{"compound": "CdIn2Se2Te2", "space_group": "C2", "method": "HSE06", "volume of the conventional unit cell (14 atoms) [Å³]": 462.9, "volume per atom [Å³]": 33.06}
{"compound": "Zn4S3Se", "space_group": "Pm", "method": "Stillinger-Weber (force field)", "volume of the conventional unit cell [Å³]": 165.9, "number of formula units Z": 1}
{"compound": "Mn-Fe-Ni compound Mn4Fe3Ni", "space_group": "P-4m2", "method": "PBEsol", "remark": "doubtful", "volume of the conventional unit cell [Å³]": 84.16, "number of atoms in the cell": 8}
{"compound": "Al3B5P5As3", "space_group": "P3m1", "method": "r2SCAN", "volume of the conventional unit cell [Å³]": 249.0, "number of formula units Z": 1}
{"compound": "ZrS2", "space_group": "P42/nmc", "method": "PET-OMAD-S (machine-learned potential)", "volume of the conventional unit cell (Z = 2) [Å³]": 120.3}
{"compound": "ZnHgSSe", "space_group": "R3m", "method": "Stillinger-Weber (force field)", "volume of the conventional unit cell (hexagonal axes) [Å³]": 288.1, "number of atoms in the cell": 12}
{"compound": "CoMn2TiO6 (cobalt manganese titanium oxide)", "space_group": "R3", "method": "r2SCAN", "volume of the conventional unit cell (hexagonal axes) [Å³]": 302.1, "number of formula units Z": 3}
{"compound": "Pt-Ga compound Pt3Ga", "space_group": "Fmmm", "method": "PBEsol", "volume of the conventional unit cell (Z = 4) [Å³]": 237.7}
{"compound": "GeSc2S2Te2", "space_group": "I-4m2", "method": "PBEsol", "volume of the conventional unit cell (Z = 2) [Å³]": 339.9, "volume per atom [Å³]": 24.28}
{"compound": "Sr-Ca-Au compound Sr2CaAu", "space_group": "P4mm", "method": "PBEsol", "volume of the conventional unit cell [Å³]": 142.1, "number of atoms in the cell": 4}
{"compound": "HfSn2S3Se3", "space_group": "R3", "method": "r2SCAN+D3(BJ)-ATM", "volume of the conventional unit cell (hexagonal axes) [Å³]": 675.9, "number of formula units Z": 3}
{"compound": "Pb2WO5 (lead tungsten oxide)", "space_group": "C2/c", "method": "r2SCAN", "volume of the conventional unit cell (32 atoms) [Å³]": 479.9}